First-principles data

Calculations on Pb2SnZnTe4 in Pm with r2SCAN yield an average distance from the Te site to the atoms in its nearest-neighbour shell of 2.912 Å.